* IrGa₂Al₆ (space group P6̄2m, #189): r²SCAN mean atoms-in-molecules (AIM) charge on Ir -4.93 e, mean atoms-in-molecules (AIM) charge on Ga -1.87 e, mean atoms-in-molecules (AIM) charge on Al 1.45 e
* MnTi₂GeO₆ (space group R3, #146): r2SCAN+U and HSE06 C11 244 GPa, C12 122 GPa, C13 79.7 GPa, C33 98.5 GPa, C44 24.7 GPa, C14 9.5 GPa